Compound; Space group; Functional; Result
Sr8ZnBi5; I-4, tetragonal; r²SCAN+rVV10; site moments (Zn) 0.24 μB
RuPtP6; Pn-3, cubic; r²SCAN+rVV10; formation energy -0.6 eV/atom